{"compound": "Cu₂HgSiSe₃.₅₈₃S₀.₄₁₇", "space_group": "#31", "system": "chemically disordered alloy", "method": "HSE06", "calculated gap bowing [eV]": 0.02}